formula; symmetry; system; theory; remark; result
perovskite yttrium orthoscandate; -; substitutional magnesium on the scandium site, in the growth that favours it most; r²SCAN with HSE06 band edges; -; "formation energy with Fermi level at valence band top (charge +1) 1.49 eV; formation energy with Fermi level at valence band top (charge 0) 1.69 eV; formation energy with Fermi level at valence band top (charge -1) 2.46 eV"
Ag2Al2TeSe3; C2; Te on Se's site, site 4c at 0.25 0.27 0.71, in the growth that favours it most; r²SCAN+rVV10 with HSE06 band edges; -; "formation energy with Fermi level at valence band top (charge +2) 0.67 eV; formation energy with Fermi level at valence band top (charge +1) 0.18 eV; formation energy with Fermi level at valence band top (charge 0) 0.01 eV"
Ca₃Ge₄; P6₃/m, No. 176; substitutional arsenic on the germanium site, site 12i at 0.09 0.35 0.1, in the growth that favours it most; r²SCAN with HSE06 band edges; -; "formation energy with Fermi level at valence band top (charge +1) 0.21 eV; formation energy with Fermi level at valence band top (charge 0) 0.90 eV"
NaPO3; P-1; Ca on Na's site, site 2i at 0.42 0.74 0.7, in the growth that favours it most; r²SCAN with HSE06 band edges; further charges may be stable; "formation energy with Fermi level at valence band top (charge +1) -3.18 eV; formation energy with Fermi level at valence band top (charge -1) 6.52 eV"